Calculated properties

Crystal	Space group	Functional	Unit cell volume (Z = 2) [Å³]	Volume per atom [Å³]
Magnéli phase V5O9	P-1	r²SCAN0	280.6	10.02